Simulation summary

At the r²SCAN+rVV10 with HSE06 band edges level, Ta(110) on HfO2(210) (polar orthorhombic hafnia structure) shows an electron Schottky barrier of 1.92 eV. At the r²SCAN with HSE06 band edges level, Yb3Ge5 on InGaAs2(110) (remark: this method failed a lab check: a barrier's change between two contacts on one III–V crystal; this method failed a lab check: a barrier's change between two nitrides or other such compounds on Si or Ge) shows an electron Schottky barrier of -0.24 eV and a hole Schottky barrier of 0.76 eV. At the r²SCAN+rVV10 with HSE06 band edges level, Fm-3m Au(111) on Pmc21 AlInN2(010) [wurtzite (10-10)], fit 2 (remark: this method failed a lab check: a barrier's change between two metals on one substrate) shows an electron Schottky barrier of 1.01 eV and a hole Schottky barrier of 1.51 eV. At the r²SCAN+rVV10 with HSE06 band edges level, a Bi(0001)/Y2Si2O7(110) stack shows an electron Schottky barrier of 3.11 eV. According to r²SCAN+rVV10 with HSE06 band edges, a W(110) [Im-3m]/orthorhombic AlGaN2(010) [wurtzite (10-10)] stack, coincidence cell 2 (remark: this method failed a lab check: a barrier's change between two metals on one substrate) has an electron Schottky barrier of 1.83 eV and a hole Schottky barrier of 2.56 eV. According to r²SCAN with hybrid band edges, the a-Al2O3/Ge interface (remark: a learned potential made the glass; this method failed its lab check) has a conduction band offset (Al2O3 relative to Ge) of 2.698 eV and a valence band offset (Ge relative to Al2O3) of 3.934 eV. In the lab, the interface of Ge with Al2O3 shows a conduction band offset of 2.1 eV (Al2O3's edge is the higher, ALD film, internal photoemission). At the r²SCAN with HSE06 band edges level, Mo3Si on ZnTe(110) (remark: this method failed a lab check: a barrier's change between two contacts on one III–V crystal; this method failed a lab check: a barrier's change between two nitrides or other such compounds on Si or Ge) shows an electron Schottky barrier of 0.98 eV and a hole Schottky barrier of 0.97 eV. At the r²SCAN+rVV10 with HSE06 band edges level, a Pt(001)/layered boron nitride-structured BN(0001) stack shows an electron Schottky barrier of 4.03 eV. At the r²SCAN with HSE06 band edges level, RhTe2 on 6H-SiC(0001) (remark: this method failed its lab check) shows an electron Schottky barrier of 1.10 eV and a hole Schottky barrier of 1.81 eV. At the r²SCAN+rVV10 with HSE06 band edges level, a cubic LaB6(111)/rhombohedral Ba3As2O8(0001) stack (remark: this method failed a lab check: a barrier's change between two metals on one substrate) shows an electron Schottky barrier of 2.46 eV and a hole Schottky barrier of 3.81 eV. At the r²SCAN+rVV10 with HSE06 band edges level, Pnma ZrGe(110) on Fd-3m Si(100) (remark: this method failed a lab check: a barrier's change between two metals on one substrate) shows an electron Schottky barrier of 0.516 eV and a hole Schottky barrier of 0.600 eV. According to r²SCAN+rVV10 with HSE06 band edges, a hexagonal Zr(10-10)/cubic CaO(100) stack (remark: this method failed a lab check: a barrier's change between two metals on one substrate) has an electron Schottky barrier of 0.925 eV and a hole Schottky barrier of 4.39 eV. At the r²SCAN with HSE06 band edges level, ScIr on Si(111) (remark: this method failed its lab check) shows an electron Schottky barrier of 0.33 eV and a hole Schottky barrier of 0.79 eV. At the r²SCAN+rVV10 with HSE06 band edges level, an Ir(111)/Si-ended La2SiO5(010) stack shows an electron Schottky barrier of 2.93 eV. At the r²SCAN with hybrid band edges level, amorphous Si0.8Sr0.2O1.8 on GaN (remark: a learned potential made the glass; this method failed a lab check: barrier for electrons) shows a conduction band offset (Si0.8Sr0.2O1.8 relative to GaN) of 3.203 eV. According to r²SCAN with HSE06 band edges, PdGa5 on 3C-SiC(001) (remark: this method failed its lab check) has an electron Schottky barrier of 0.59 eV and a hole Schottky barrier of 1.64 eV. According to r²SCAN, Sc_Ni substitutional defect at the interface between NiSi(100) and Si(111) (1.3 × 10¹⁴ atoms per square centimeter) (remark: another sort of site lies lower; an idealized interface; this method failed its lab check) has a barrier height for electrons (ΦB,n) of 0.36 eV and a valence-band Schottky barrier of 0.41 eV. According to r²SCAN with hybrid band edges, the a-B0.6Si0.4O1.24N0.31/4H-SiC interface (remark: a learned potential made the glass; this method failed a lab check: barrier for electrons) has a conduction band offset (B0.6Si0.4O1.24N0.31 relative to 4H-SiC) of 3.29 eV. According to r²SCAN+rVV10 with HSE06 band edges, a tetragonal FePd(001)/cubic GaP(100) stack, coincidence cell 2 (remark: this method failed a lab check: a barrier's change between two metals on one substrate) has an electron Schottky barrier of 1.43 eV and a hole Schottky barrier of 0.786 eV. According to r²SCAN+rVV10 with HSE06 band edges, a hexagonal TaB2(10-11)/cubic CaF2(110) stack (remark: this method failed a lab check: a barrier's change between two metals on one substrate) has an electron Schottky barrier of 3.03 eV and a hole Schottky barrier of 6.46 eV. According to r²SCAN+rVV10 with HSE06 band edges, a hexagonal Ti(10-10)/trigonal BaMg2Sb2(10-11) stack (remark: this method failed a lab check: a barrier's change between two metals on one substrate) has an electron Schottky barrier of 0.195 eV and a hole Schottky barrier of 0.971 eV. According to r²SCAN+rVV10 with HSE06 band edges, a V(110)/MgO(110) stack has an electron Schottky barrier of 2.28 eV. At the r²SCAN+rVV10 with HSE06 band edges level, a cubic Nb3Pt(100)/orthorhombic NaMgF3(101) stack (remark: this method failed a lab check: a barrier's change between two metals on one substrate) shows an electron Schottky barrier of 2.95 eV and a hole Schottky barrier of 6.66 eV. At the r²SCAN with hybrid band edges level, the a-Al0.5Y0.5O1.09N0.27/4H-SiC interface (remark: a learned potential made the glass; this method failed a lab check: barrier for electrons) shows a conduction band offset (Al0.5Y0.5O1.09N0.27 relative to 4H-SiC) of 0.501 eV.